Computed values

r²SCAN predicts that LiEuCo4P4 [P4/mmm] has a plasma frequency of 3.58 eV, a square root of the mean-square Fermi velocity of 3.35 ×10⁵ m/s, a ρ0λ product of 14.1 ×10⁻¹⁶ Ω m², a ħω_p,min of 3.05 eV, a maximum Drude plasma frequency of 3.81 eV and a best-axis ρλ of 12.3 ×10⁻¹⁶ Ω m².
r²SCAN predicts that V14MoRu [P4/mmm] has a plasma frequency of 6.11 eV, a square root of the mean-square Fermi velocity of 3.78 ×10⁵ m/s, a ρ0λ product of 5.37 ×10⁻¹⁶ Ω m², a ħω_p,min of 6.10 eV, a maximum Drude plasma frequency of 6.13 eV and a best-axis ρλ of 5.36 ×10⁻¹⁶ Ω m².
r2SCAN+rVV10 gives Mg4Bi3 [I-43d] a plasma frequency of 3.23 eV, a square root of the mean-square Fermi velocity of 4.08 ×10⁵ m/s and a ρ0λ product of 20.1 ×10⁻¹⁶ Ω m².
r²SCAN predicts that Rh5Cu [Cm] has a plasma frequency of 4.32 eV, a square root of the mean-square Fermi velocity of 2.56 ×10⁵ m/s, a ρ0λ product of 7.85 ×10⁻¹⁶ Ω m², a ħω_p,min of 3.21 eV, a maximum Drude plasma frequency of 5.59 eV and a best-axis ρλ of 5.29 ×10⁻¹⁶ Ω m².
r²SCAN gives Sr3Pd2 [P4/mbm] a plasma frequency of 1.72 eV, a square root of the mean-square Fermi velocity of 4.21 ×10⁵ m/s, a ρ0λ product of 72.1 ×10⁻¹⁶ Ω m², a ħω_p,min of 1.65 eV, a maximum Drude plasma frequency of 1.86 eV and a best-axis ρλ of 60.3 ×10⁻¹⁶ Ω m².